Within DFT-LDA, rhombohedral barium bismuthate in R-3 is found to have a cell volume V (hexagonal axes, 30 atoms) of 482.8 Å³.
MnFeP in P4/nmm was studied in DFT (r2SCAN), where its unit-cell volume (6 atoms) equals 76.86 Å³.
Hg2GeTe4 in I-42m was studied in r2SCAN+D3(BJ)-ATM, where its unit cell volume equals 481.1 Å³ and its number of atoms in the cell equals 14.
Within r2SCAN+rVV10, Sb2O2Se in I4/mmm is found to have a unit cell volume of 167.2 Å³ and a number of formula units Z of 2.
Ti2IrAu2 in Cmmm was studied in DFT (r2SCAN), where its unit-cell volume (Z = 2) equals 166.0 Å³.
Within DFT (r2SCAN), MgNbRuAl in F-43m is found to have a volume of the unit cell (16 atoms) of 247.3 Å³.
Within DFT (r2SCAN), BiScS3 in P21/m is found to have a conventional cell volume (Z = 2) of 260.7 Å³.
Ga2Al3BN2As4 in Cm was studied in hybrid DFT (HSE06), where its cell volume equals 415.4 Å³ and its number of formula units Z equals 2.
BAl3P2As2 in Pmm2 was studied in SevenNet-l3i5 (machine-learned potential), where its unit cell volume equals 154.5 Å³ and its number of atoms in the cell equals 8.
SrCd2O3 in P-3m1 was studied in DFT (r2SCAN), where its unit cell volume (6 atoms) equals 86.10 Å³.
ScCu2GaO4 in P2/m was studied in DFT (PBE), where its conventional cell volume (8 atoms) equals 98.43 Å³.
Within r2SCAN+rVV10, Ag2MnGeS4 in I-4 is found to have a volume of the conventional unit cell of 347.5 Å³, a number of atoms in the cell of 16 and a volume per atom of 21.72 Å³.
Within DFT (r2SCAN), Ru2SbAs3 in Pm is found to have a unit cell volume of 108.2 Å³ and a number of formula units Z of 1.
orthorhombic europium(III) fluoride was studied in vdW-DF2, where its volume of the conventional unit cell equals 219.7 Å³, its number of formula units Z equals 4 and its volume per atom equals 13.73 Å³.
Within r2SCAN+D3(BJ), chalcopyrite-type zinc germanium phosphide is found to have a unit-cell volume (Z = 4) of 313.6 Å³.
Within r2SCAN+rVV10, HfPbS3Te in P3m1 is found to have a volume of the conventional unit cell of 155.9 Å³, a number of atoms in the cell of 6 and a volume per atom of 25.98 Å³.
NaLaSe2 in R-3m was studied in HSEsol, where its volume of the conventional unit cell (hexagonal axes, 12 atoms) equals 333.2 Å³.
PdPtLiZn in I4/mmm was studied in PET-OMAD-S (machine-learned potential), where its cell volume V (Z = 4) equals 210.2 Å³.
Within DFT (r2SCAN), Cu8AuSe6 in R-3 is found to have a cell volume V (hexagonal axes, Z = 3) of 817.7 Å³.
Within PET-OMat-S+D3(BJ) (machine-learned potential), AuAlSeS in Pma2 is found to have a unit-cell volume (8 atoms) of 185.6 Å³.
Within DFT (r2SCAN), CaNbNO2 in P4mm is found to have a unit cell volume of 68.58 Å³ and a number of atoms in the cell of 5.
Ga6As5Sb in P-4m2 was studied in DFT-LDA, where its cell volume (Z = 1) equals 279.5 Å³.
Within SCAN, rock-salt calcium selenide is found to have a conventional cell volume of 208.0 Å³, a number of formula units Z of 4 and a volume per atom of 26.00 Å³.
Within DFT-LDA, InGa7P8 in P3m1 is found to have a volume of the unit cell (16 atoms) of 323.9 Å³.